{"compound": "ordered In0.5Ga0.5Bi", "space_group": "#156", "method": "DFT (PBEsol)", "remark": "doubtful; metallic, and in good metals electrons carry most of the heat; the lattice part leaves out scattering by electrons, so may be too high", "lattice thermal conductivity at room temperature, averaged over x, y and z [W/(m·K)]": 1.832, "lattice thermal conductivity κ⊥ (normal to c) at room temperature [W/(m·K)]": 1.843, "average lattice thermal conductivity of the isotopically pure crystal at room temperature [W/(m·K)]": 1.833}